First-principles data

triclinic Co₇CuCa₂Sr₆O₂₄ (P1, #1) | HSE | sizes of the largest moments within atomic spheres (Co): 2.76 μB | sizes of the largest moments within atomic spheres (Cu): 0.93 μB | sizes of the largest moments within atomic spheres (O): 0.20 μB